First-principles data

Within GGA-PBEsol, CaCdN4Si2 [I-4] (constrained to the CaZnSi2N4 lattice) (remark: doubtful) is found to have a refractive index difference ne − no of -0.048.